Computed values

| crystal | space group | case | theory | remark | result |
|---|---|---|---|---|---|
| LaPdPb₂Si | I4mm, no. 107 | lattice parameters set to LaPdGe₂Si values | PBEsol | - | DOS near E_F (about ±0.2 eV) 0.250 states/eV per atom |
| MoAl₂ | P4/mmm, no. 123 | - | HSE06 | - | DOS near E_F (about ±0.2 eV) 0.347 states/eV per atom; avg. Fermi velocity v_F 3.753 10⁵ m/s |
| HfTiSe2Te2 | P2/m | -2% uniaxial strain along [010] | LDA | - | DOS near E_F (about ±0.2 eV) 0.310 states/eV per atom; E(ε) − E(0) 2.344 meV/atom; applied uniaxial stress (σ > 0 for tension) -1.360 GPa |
| HfCr₄Al₃ | P4/mmm, no. 123 | lattice parameters set to TaCr₄Al₃ values | HSE06 | - | DOS near E_F (about ±0.2 eV) 0.347 states/eV per atom; electron spin polarization in an energy window around E_F -58.58 %; largest atomic spin magnetic moment 3.181 μB |
| Nb₃Zn | Pm-3n, no. 223 | - | HSE06 | - | DOS near E_F (about ±0.2 eV) 0.787 states/eV per atom |
| TiTaCN(11-20) | R3m, no. 160 | 6.1-Å-thick slab | r2SCAN | - | DOS near E_F (about ±0.2 eV) 0.418 states/eV per atom |
| TiMo₈(110) | I4/mmm, no. 139 | 13.3-Å-thick slab | HISS | doubtful | DOS near E_F (about ±0.2 eV) 0.470 states/eV per atom |
| La₂Co₂Pb | R-3m, no. 166 | - | r2SCAN | - | DOS near E_F (about ±0.2 eV) 0.921 states/eV per atom |